Computed values

With r²SCAN, we obtain for Ta9NbO25 [No. 82] a closest Ta–O contact distance of 1.83 Å and a closest Nb–O contact distance of 1.84 Å.
With r²SCAN, we obtain for Sr2CuGe2 [No. 12] an elastic stiffness C46 of -5.3 GPa.